[r2SCAN+rVV10] amorphous Ga52Ge28W20 oxide (remark: a learned potential made the glass; the cells have voids; this method failed its lab check; its conductivities tend to be low): Allen-Feldman thermal conductivity at 300 K = 0.564 W/(m K), thermal diffusivity at 300 K = 0.272 mm²/s
[r2SCAN+rVV10] amorphous Al2O3-SiO2-K2O-SrO (25 mol% Al2O3, 17.9 mol% K2O and 7.1 mol% SrO, balance SiO2) (remark: a learned potential made the glass; the cells have voids; this method failed its lab check; its conductivities tend to be low): Allen-Feldman thermal conductivity at 300 K = 0.731 W/(m K), thermal diffusivity at 300 K = 0.403 mm²/s
[r2SCAN+rVV10] amorphous Te44Ge26Se25As5 (remark: a learned potential made the glass; this method failed its lab check; its conductivities tend to be low): Allen-Feldman thermal conductivity at 300 K = 0.128 W/(m K), thermal diffusivity at 300 K = 0.106 mm²/s
[r2SCAN+rVV10] amorphous Se51Ge36P7S6 (remark: a learned potential made the glass; this method failed its lab check; its conductivities tend to be low): Allen-Feldman thermal conductivity at 300 K = 0.172 W/(m K), thermal diffusivity at 300 K = 0.124 mm²/s
[r2SCAN+rVV10] amorphous Te65Sb35 (remark: a learned potential made the glass; this method failed its lab check; its conductivities tend to be low): Allen-Feldman thermal conductivity at 300 K = 0.164 W/(m K), thermal diffusivity at 300 K = 0.142 mm²/s
[r2SCAN+rVV10] amorphous Sc2O3-doped HfO2 (14.9 mol% Sc2O3) (remark: a learned potential made the glass; this method failed its lab check; its conductivities tend to be low): Allen-Feldman thermal conductivity at 300 K = 0.858 W/(m K), thermal diffusivity at 300 K = 0.336 mm²/s
[r2SCAN+rVV10] amorphous C0.61Si0.25H0.14 (2.290 g/cc) (remark: a learned potential made the glass; this method failed its lab check; its conductivities tend to be low): Allen-Feldman thermal conductivity at 300 K = 0.996 W/(m K), thermal diffusivity at 300 K = 0.539 mm²/s
[r2SCAN+rVV10] amorphous SiO2-CaO (47 mol% CaO, balance SiO2) (remark: a learned potential made the glass; this method failed its lab check; its conductivities tend to be low): Allen-Feldman thermal conductivity at 300 K = 0.816 W/(m K), thermal diffusivity at 300 K = 0.399 mm²/s